| compound | space group | case | theory | result |
|---|---|---|---|---|
| hexagonal CaC12 | P6/mmm | nanosheet, 2 layers | vdW-DF-C09 | cleavage energy E_cl 0.74 J/m^2 |
| monoclinic MgMoO4 | C2/c | - | r2SCAN+rVV10 | G 46.1 GPa; Young's modulus E 111 GPa; negative ratio of transverse to axial strain 0.21; ρ 4.39 g/cc; bulk modulus under hydrostatic loading 41.0 GPa; universal anisotropic index 2.8 |
| trigonal Y2O2S | - | - | MACE-MPA-0 (machine-learned potential) | frequency of the lowest Γ-point optical mode (negative values denote imaginary frequencies) 122.9 cm^-1 |
| Sr3BiRhO6 | R-3c | - | r²SCAN | linear pressure coefficient of E_g 11.6 meV/GPa; computed hydrostatic deformation potential of the gap (dE_g/dlnV) -1.30 eV; computed derivative of the smallest direct gap with respect to ln V -1.48 eV; bulk modulus under hydrostatic loading 112 GPa |
| monoclinic RbIn2CrBr6 | P2_1/c | - | r2SCAN+U+rVV10 | principal EFG component V_zz at the Rb site -2.94 ×10²¹ V/m²; asymmetry parameter of the electric field gradient at Rb 0.79; magnitude of e²qQ/h at the Rb site 9.48 MHz; frequency of the uppermost Rb NQR line 5.21 MHz; principal EFG component V_zz at the In site 2.00 ×10²¹ V/m²; asymmetry parameter of the electric field gradient at In 0.13 |
| NiMnIn2O6 | P21/c | - | r2SCAN+U | principal EFG component V_zz at the Ni site 3.23 ×10²¹ V/m²; asymmetry parameter of the electric field gradient at Ni 0.22; magnitude of e²qQ/h at the Ni site 12.7 MHz; frequency of the uppermost Ni NQR line 6.39 MHz; principal EFG component V_zz at the Mn site -1.78 ×10²¹ V/m²; asymmetry parameter of the electric field gradient at Mn 0.96 |
| tetragonal AgCuGa2Se4 | I-4 | - | r²SCAN | elastic constant C11 84.9 GPa; elastic constant C12 52.7 GPa; elastic constant C13 53.7 GPa; elastic constant C33 82.0 GPa; elastic constant C44 31.9 GPa; elastic constant C66 34.4 GPa |
| PdCu3Au4 | P4/mmm | - | r²SCAN | net spin moment 0.00 μ_B/atom |